Calculated properties

HSE predicts that PbSb2Te4 (R-3m) has a theoretical lowest direct bandgap of 0.61 eV. HSE gives BaCaSn (Pnma, No. 62) a theoretical lowest direct bandgap of 0.68 eV. HSE gives InGe2Cl6F (P-6m2, No. 187) a theoretical lowest direct bandgap of 2.77 eV. HSE gives HfSnTe4 (Pmn21, No. 31) a theoretical lowest direct bandgap of 0.95 eV. HSE gives CsSn (P42/nmc, No. 137) a theoretical lowest direct bandgap of 1.40 eV. HSE gives CsHgGaF6 (Pmmm, No. 47) a theoretical lowest direct bandgap of 5.22 eV. HSE predicts that CoS (F-43m) has a theoretical lowest direct bandgap of 3.09 eV and a density of 3.92 g/cm3. Experiment gives CoS (P63/mmc) a density of 5.45 g/cm³ (sulfur-rich CoS1+x, x = 0.04-0.13). rev-vdW-DF2 predicts that Te2I (C2/m, No. 12) has a theoretical lowest direct bandgap of 0.47 eV. HSE gives Ba3Ir2H12 (P-3m1, No. 164) a theoretical lowest direct bandgap of 4.49 eV. r2SCAN+rVV10 gives Ba3AcAs3 (R3c, No. 161) a theoretical lowest direct bandgap of 1.21 eV. HSE gives Na2CO3 (C2/c, No. 15) a theoretical lowest direct bandgap of 5.64 eV. r²SCAN predicts that Na2RaSiO4 (P21, No. 4) has a theoretical lowest direct bandgap of 4.12 eV. HSE predicts that HgBe3Te4 (I-42m, No. 121) has a theoretical lowest direct bandgap of 2.32 eV. r²SCAN predicts that Ge2SiTe3 (P3m1) has a theoretical lowest direct bandgap of 0.67 eV. HSE gives RbGeF3 (R3m, No. 160) a theoretical lowest direct bandgap of 5.35 eV. HSE predicts that LiTiNiGa (F-43m) has a theoretical lowest direct bandgap of 1.59 eV.